Simulation summary

Calculations on cesium chromium telluride (CsCrTe2) (C2/m) with DFT (LDA) (remark: another spin order may be lower) yield a magnetic moment per formula unit of 3.0 μB.

With DFT (LDA), we obtain for CrVS4 (P-6m2) a total magnetic moment per formula unit of 0.00 μB.

With HSE06+D3, we obtain for silicon ditelluride (P42/nmc) a magnetic moment of 0.00 μB/formula unit.

Calculations on calcium scandium ruthenium oxide (Ca2ScRuO6) (C2/m) with DFT-PBEsol (remark: another spin order may be lower) yield a net magnetic moment per f.u. of 2.94 Bohr magnetons.

With r2SCAN+rVV10, we obtain for vanadium molybdenum telluride (V2MoTe6) (C2/m) a net magnetic moment of 0.00 μB/formula unit.

Calculations on TaTeS (P21/m) with r2SCAN+rVV10 yield a net moment per formula unit of 0.00 μB.

With r2SCAN+rVV10, we obtain for rubidium cadmium chloride (Pnma) a magnetic moment of 0.00 μB/formula unit.

With DFT (r2SCAN), we obtain for MoCr2Ga (Ama2) a total spin moment of 0.00 μB/formula unit.

With DFT (r2SCAN), we obtain for magnesium platinum phosphide (MgPt5P) (P4/mmm) a magnetic moment of 0.00 μB/formula unit.

With AM05, we obtain for TiNb2Mn3 intermetallic (P4/mmm) a net moment per formula unit of 0.00 μB.

Calculations on neodymium scandium silicide (NdScSi) (I4/mmm) with DFT (r2SCAN) (remark: 4f moments left out) yield a magnetic moment per formula unit of 1.0 μB.

With DFT (r2SCAN), we obtain for Gd2(CO3)3 (I213) a net magnetic moment per f.u. of 14.0 Bohr magnetons.

Calculations on lead titanium niobium oxide (Pb2TiNbO6) (P4/mmm) with LAK (remark: another spin order may be lower) yield a total spin moment per formula unit of 0.65 μB.

Calculations on Pb2SnTeSe2 (P-3m1) with r2SCAN+rVV10 yield a magnetic moment of 0.00 μB per formula unit.

Calculations on ZnIn2SeS3 (P2/m) with r2SCAN+rVV10 yield a magnetic moment of 0.00 μB/formula unit.

With DFT-PBE, we obtain for potassium aluminum tungstate (P-3m1) a net moment per formula unit of 0.00 μB.